Computed values

r²SCAN predicts that Mg2BiYO6 (space group R3) (remark: signs depend on the cell's orientation) has an electrons' part of the Pockels coefficient (r13) of -0.77 pm/V, an electrons' part of the Pockels coefficient (r22) of -1.74 pm/V, an electrons' part of the Pockels coefficient (r33) of 2.17 pm/V, an electrons' part of the Pockels coefficient (r51) of -0.81 pm/V, an electrons' part of the Pockels coefficient (r11) of -0.82 pm/V and an electrons' part of the Pockels coefficient (r41) of 0.00 pm/V.
r²SCAN gives Ga2AuHf (space group P4/mmm) a colour CIELAB (L*) of 79, a colour CIELAB (a*) of -1, a colour CIELAB (b*) of 0.00 and a colour CIELAB (C*) of 1.